Computed values

Calculations on GaPdRhZn in No. 35 with PET-OMat-S (machine-learned potential) yield a volume of the unit cell of 114.0 Å³ and a number of formula units Z of 2.